Simulation summary

* GdTlNa2I6 (C2, #5): r²SCAN+rVV10 thallium 6s occupation number per atom 2.0, band center ε_6s − E_VBM of occupied Tl states -3.66 eV, thallium 6p occupation number per atom 0.9, gadolinium 5d occupation number per atom 1.8, gadolinium 4f occupation number per atom 7.1, band center ε_4f − E_VBM of occupied Gd states -4.64 eV
* CaBi2Te4 (R-3m): r²SCAN+rVV10 energy of exfoliation 18.1 meV/Å^2, layer exfoliation energy (ΔE_exf) 44 meV/atom, monolayer IP 5.73 eV
* PdRb2F6 (P63mc, #186): r²SCAN shifted to the HSE06 gap absorption threshold for vertical transitions at α = 1 μm⁻¹ 4.70 eV, calculated absorption onset energy minus bandgap 0.02 eV, absorption threshold for vertical transitions at α = 10 μm⁻¹ 6.35 eV, absorption coefficient at 589 nm from direct transitions 0.00 per μm, limiting efficiency of a 0.5-micrometre-thick solar cell based on the direct absorption spectrum 0.0 %
* Ga7Au4Y3 (C2/m, #12): r2SCAN C11 149 GPa, C12 69.4 GPa, C13 62.5 GPa, C22 178 GPa, C23 67.4 GPa, C33 175 GPa
* SnCu4Y2Ge3 (P-4m2, #115): HSE06 calculated energy band gap 0.00 eV
* cubic SiGe(110) covered by rhombohedral Ti5Al2C3(0001): r²SCAN+rVV10 closest atomic contact across the interface 2.46 angstrom, interfacial dipole shift -0.01 eV
* BaCaTe2 (Pmmn): r²SCAN+rVV10 bulk modulus K 36 GPa
* Zn2Ni5GeB2 (P4/mbm, #127): r2SCAN mean atomic volume 10.4 A^3/atom
* YCeO2Te (I4mm, #107): r2SCAN absolute local spin moment on Ce including SOC 0.89 Bohr magnetons, total spin moment M_spin with spin–orbit coupling (SOC) 0.99 μB per formula unit
* MoNaKO4 (P21/m, #11): r²SCAN shifted to the HSE06 gap absorption threshold for vertical transitions at α = 1 μm⁻¹ 6.12 eV, calculated absorption onset energy minus bandgap 0.10 eV, absorption threshold for vertical transitions at α = 10 μm⁻¹ 6.18 eV, absorption coefficient at 589 nm from direct transitions 0.00 per μm, limiting efficiency of a 0.5-micrometre-thick solar cell based on the direct absorption spectrum 0.0 %
* Al3GaO6 (P-1, #2), O monovacancy (V_{O}), site 2i at 0.12 0.83 0.67: r²SCAN with HSE06 band edges (remark: further charges may be stable) zero-phonon transition energy for electron capture by the q = +2 defect 2.92 eV, Franck–Condon shift for electron capture at charge +2 2.43 eV, average vibrational quantum for electron capture by a centre of charge +2 26 meV, Huang–Rhys factor S (lower bound, electron capture, q = +2) 95.0, classical electron capture barrier for charge state +2 0.02 eV
* FeCa2N2 (C2/m, #12): r²SCAN shifted to the HSE06 gap calculated absorption onset energy minus bandgap 0.35 eV, absorption threshold for vertical transitions at α = 10 μm⁻¹ 2.26 eV, absorption coefficient at 589 nm from direct transitions 4.3 per μm, limiting efficiency of a 0.5-micrometre-thick solar cell based on the direct absorption spectrum 21.2 %
* Ti2TaGe6 (C222): r2SCAN DOS at E_F 0.31 per eV per atom
* Ta2Fe5SiB2 (P4/mbm): r2SCAN zz component of the B electric-field-gradient tensor in its principal axis system -0.09 ×10²¹ V/m², η of the EFG at B 0.25, B quadrupolar coupling constant C_Q (absolute value) 0.091 MHz, maximum boron nuclear quadrupole resonance (NQR) frequency 0.046 MHz
* GaCoRuNb (F-43m, #216), on the lattice of NbRuCoAl: HSE06 net magnetization 0.25 μB/atom
* H6O2ZrF6 (C2/c, #15): r²SCAN+rVV10 effective mass of electrons along the crystallographic c axis 13 mₑ
* In8Ni6Mg (R-3, #148): r2SCAN CIELAB lightness 76, a* 0.00, colour coordinate b* 1, C* (CIELAB color) 1
* Cd4BeS5 (I-4), electrons: r²SCAN+SOC maximum S²σ/τ at 300 K 1.8 ×10¹⁰ W/(m K² s), maximum S²σ/τ at 600 K 4.8 ×10¹⁰ W/(m K² s), maximum S²σ/τ at 900 K 8.7 ×10¹⁰ W/(m K² s)
* C16H20N2O6 (P-1, #2): r²SCAN+rVV10 E_form -0.29 eV atom⁻¹
* Ag4NiPa (Cmcm, #63): r2SCAN (remark: the magnetic order is undecided) maximum local moment m_max 0.37 Bohr magnetons, magnetization 0.01 T, Fermi-level spin polarization magnitude 0.00 %, energy of the lowest non-ferromagnetic order relative to the ferromagnetic state 3 meV per magnetic atom
* Mo4TiNb3 (P4/mmm, #123): PBEsol (remark: without LO-TO splitting) highest-frequency Γ mode without LO–TO splitting 282 1/cm
* Ba5Gd8Zn4O21 (I4/m): r2SCAN max. phonon frequency 596 1/cm, highest zone-centre LO frequency 586 1/cm, centroid of the phonon DOS 260 1/cm, Debye temperature θ_D from the average phonon frequency 498 K, widest phononic band gap 0 1/cm, zero-point vibrational energy (ZPVE) 48.3 meV/atom
* TaHfO3N (P21, #4): r2SCAN C46 -5.9 GPa
* CrTeSe (P21/m, #11): r²SCAN+rVV10 (remark: metallic, and in good metals electrons carry most of the heat) bulk modulus divided by modulus of rigidity 2.54, speed of longitudinal sound waves 3.20 km/s, transverse wave speed c_T 1.63 km/s, average sound velocity 1.82 km/s, Debye temperature 190 K, κ_ph,min 0.44 W/(m·K)